{"compound": "strontium nickel zirconium sulfide (SrNiZrS₃)", "space_group": "Cmcm, No. 63", "method": "DFT-r2SCAN", "sunlight absorbed by an opaque piece [%]": 64, "daylight through a 10 nm film [%]": 40, "width of hyperbolic range [eV]": 0.00, "mean interband ε2 from 800 to 2500 nm": 5.2}